Computed values

orthorhombic In$_3$ZnLa$_2$ [Pmm2] was studied in r2SCAN, where its reflectance (450 nm) equals 47 %, its reflectance (550 nm) equals 49 %, its reflectance (633 nm) equals 56 % and its reflectance (650 nm) equals 57 %.

orthorhombic Y$_2$TeS$_2$ [Immm] was studied in HSE06, where its calculated least direct gap equals 2.94 eV, its density equals 4.07 g/cm³ and its energy above competing phases equals 3 meV/atom.

Within BEEF-vdW, with its ensemble's spread, rhombohedral AsI$_3$ (arsenic(III) iodide) [R$\bar{3}$] is found to have a formation energy of -0.20 eV/atom. In the lab, it shows a formation enthalpy of -13.6 kcal/mol (298 K).

Within r2SCAN, monoclinic Ti$_2$LiO$_4$ [C2/m] is found to have a shear modulus of 68 GPa and a Young's modulus of 179 GPa.

$\mathrm{Nb_{Ti}}$ in monoclinic TiBaS$_4$ [C2/c] (1 out of 8) was studied in LDA (remark: doubtful: it includes the strain energy of another functional's geometry), where its substitution energy equals 1.52 eV.

Within r²SCAN+U, trigonal Pu$_2$CsBr$_6$ [P$\bar{3}$1m] is found to have a site moments (Pu) of 5.21 μB.

Within r2SCAN, CsK4Hg3F12 [Im-3] is found to have a volume of 19.8 Å³/atom.

orthorhombic HoScO$_3$ (holmium scandate) [Pnma] was studied in r2SCAN, where its bulk over shear modulus equals 2.02, its longitudinal sound speed equals 6.53 km/s, its transverse sound speed equals 3.57 km/s, its mean sound speed equals 3.98 km/s, its Debye temperature equals 516 K and its minimum lattice thermal conductivity equals 1.4 W/(m K).